NdCuSb2 (P4/nmm) by r2SCAN meta-GGA → Nd-5d N(E_F) per eV per Nd atom 0.27, Cu-3d N(E_F) per eV per Cu atom 0.11, Sb-5s N(E_F) per eV per Sb atom 0.029, Sb-5p N(E_F) per eV per Sb atom 0.38
BaLaMg2 (Pmm2) by r2SCAN meta-GGA → volume-normalized absorption cross section of a small nanosphere in water (400–700 nm) 26 μm²/μm³, volume-normalized absorption cross section of a small nanosphere in water (700–1350 nm) 6.5 μm²/μm³